Calculated properties

Q: What does MACE-MPA-0 (machine-learned potential) give for ScCoNi2B2 (Cccm)?
A: The volume of the unit cell is 248.2 Å³ and the number of formula units Z is 4.